Computed values

Calculations on tetragonal Fe₉PdPt₂ (space group #123) with PBEsol yield a lattice constant a of 3.674 Å, a lattice constant c of 11.03 Å, a density of 11.15 g/cm³, a mean distance to the nearest neighbour of 2.595 Å, a shortest distance from Fe to its first shell of neighbours of 2.593 Å and a longest distance from Fe to its first shell of neighbours of 2.604 Å. Calculations on cubic AuNi₄Dy (space group #216) with r2SCAN yield an electrons per atom (filled shells, Dy 5d) of 2.6, a band centre from the Fermi level (filled shells, Dy 5d) of -2.78 eV, an electrons per atom (filled shells, Ni 3d) of 8.9, a band centre from the Fermi level (filled shells, Ni 3d) of -1.59 eV, an electrons per atom (filled shells, Au 5d) of 9.6 and a band centre from the Fermi level (filled shells, Au 5d) of -4.68 eV. With r2SCAN+U and HSE06, we obtain for monoclinic V₂Gd₅O₁₂ (space group #5) a largest longitudinal e of 1.11 C/m², a largest longitudinal d of 4.9 pC/N, a largest shear d of 5.1 pC/N, a size of hydrostatic d of 4.2 pC/N, a largest longitudinal g of 28.9 mV m/N and a largest thickness coupling k2 of 3.0 %. With r2SCAN, we obtain for In (space group R-3m) a permittivity at 633 nm (ε1) of -44 and a permittivity at 633 nm (ε2) of 13. Calculations on BaPb3O4 (space group I4mm) (-0.75% uniaxial strain along [100]) with PBEsol yield a volume of 20.5 Å³ per atom. Calculations on Ca2FeAl2HSi4BO16 (space group P-1) with r2SCAN+U yield an elastic constant (C11) of 239 GPa, an elastic constant (C12) of 82.4 GPa, an elastic constant (C13) of 74.8 GPa, an elastic constant (C22) of 215 GPa, an elastic constant (C23) of 73.7 GPa and an elastic constant (C33) of 200 GPa. With r2SCAN+rVV10, we obtain for orthorhombic Au₂BaGeSe₄ (space group #20) a volume of 27.0 Å³ per atom. Calculations on trigonal MnCs₂F₆ (space group #164) (+2% isotropic strain within the (0001) plane) with B1WC yield a net moment of 0.33 μB per atom. Calculations on rhombohedral RhNaS₂ (space group #166) with PET-MAD-S 1.6 (machine-learned potential) yield a lowest optical phonon at the zone centre (negative if imaginary) of 140.6 cm⁻¹, a mean lattice thermal conductivity at 300 K of 10.89 W/(m K), a lattice thermal conductivity across the c axis at 300 K of 14.46 W/(m K), a lattice thermal conductivity along the c axis at 300 K of 3.750 W/(m K) and a mean lattice thermal conductivity at 300 K with a single isotope of each element of 10.93 W/(m K). Calculations on cubic GaNi₂Ta (space group #225) with r2SCAN+SOC yield a density of states within about 0.2 eV of the Fermi level of 0.525 states/eV per atom. Calculations on triclinic Rh₅CoNb₄ (space group #2) with r2SCAN yield an energy of formation of -0.39 eV per atom. Calculations on MgZr4In (space group Cmmm) with r2SCAN yield a quadrupole coupling size (In) of 176 MHz and a highest NQR line (In) of 29.4 MHz. With r2SCAN, we obtain for cubic Fe₃Mg₄Ca₄H₂₂ (space group #215) (remark: signs depend on the cell's orientation) a piezoelectric stress coefficient (e14) of 0.19 C/m². With r2SCAN+rVV10, we obtain for YSi(001) (Cmcm) on a Ho(101̄1) (P6₃/mmc) substrate a work of separation of 2.07 J/m², a shortest distance across of 2.81 Å and a contact potential of -0.07 eV. With r2SCAN+rVV10, we obtain for LaGa3O6 (space group Cmc21) a volume of 13.0 Å³ per atom. With r2SCAN, we obtain for tetragonal Nb₃Te (space group #129) a net moment of 0.00 μB per atom. Calculations on LaGaGe (space group P6/mmm) with vdW-DF-C09 yield a density of states within about 0.2 eV of the Fermi level of 0.293 states/eV per atom. With r2SCAN with HSE06 band edges, we obtain for a vacant Ge site in clinopyroxene MgCaGe₂O₆ (growth conditions giving the lowest defect formation energy) a formation energy with Fermi level at valence band top (charge -4) of 17.71 eV. With HSE06, we obtain for Mg3BN3 (space group P4/mmm) a net moment of 0.00 μB per atom. With HSE06 + SOC, we obtain for electrons in Mg2Si (space group Fm-3m) a Seebeck coefficient at 900 K (doping 1e+18 per cm³) of -82 μV/K, a Seebeck coefficient at 900 K (doping 1e+19 per cm³) of -315 μV/K, a Seebeck coefficient at 900 K (doping 1e+20 per cm³) of -237 μV/K and a Seebeck coefficient at 900 K (doping 1e+21 per cm³) of -109 μV/K. With r2SCAN, we obtain for cubic ZrCa₆O₈ (space group #225) a lattice thermal conductivity in its best direction at 300 K by the Boltzmann equation in r2SCAN of 7.47 W/(m K) and a ratio of the lattice thermal conductivity to the linear expansion at 300 K in r2SCAN of 0.66 MW/m. Calculations on tetragonal Pt₄S (space group #114) (10 GPa) with r2SCAN yield a density of states within about 0.2 eV of the Fermi level of 0.461 states/eV per atom. With PBEsol, we obtain for orthorhombic TiCu₂CaS₄ (space group #23) (3 GPa) a volume of 17.8 Å³ per atom. With r2SCAN+rVV10 with HSE06 band edges, we obtain for Sn on In's site in In8As7P (space group F-43m) (site 16e at 0.13 0.13 0.13, in the growth that favours it most) (remark: further charges may be stable) a formation energy with Fermi level in mid gap of -0.29 eV.